{"formula": "ThZr3ICl3", "sg": "Pm, No. 6", "xc": "optB86b-vdW", "energy per unit area required to peel a layer from the bulk [meV/Å^2]": 16.4}